{"compound": "ZrO2", "space_group": "P42/nmc", "system": "+2% biaxial strain in the (100) plane, other dimensions held", "method": "evGW0@PBEsol", "calculated Eg [eV]": 5.90, "lab value": "unstrained ZrO2 (tetragonal, P42/nmc): band gap 5.8 eV"}
{"compound": "cubic V₆GeAs", "space_group": "Pm-3, #200", "method": "DFT-r2SCAN", "calculated Eg [eV]": 0.00}